Compound & Symmetry & Method & Result \\
\hline
YScSe$_3$ & Cmcm & r2SCAN+rVV10 & density 5.26 g/cm³; energy above competing phases 2 meV/atom; cohesive energy 5.41 eV/atom \\
Fe$_2$Cr$_2$O$_9$ & C2/m & r2SCAN+U & density 2.26 g/cm³ \\
UNSe & R$\bar{3}$m & r2SCAN & density 8.83 g/cm³; energy above competing phases 46 meV/atom; cohesive energy 5.86 eV/atom; states at Fermi level 0.53 per eV per atom \\
NaRa & Pm$\bar{3}$m & r2SCAN & density 3.58 g/cm³; energy above competing phases 33 meV/atom; cohesive energy 1.25 eV/atom; states at Fermi level 1.14 per eV per atom \\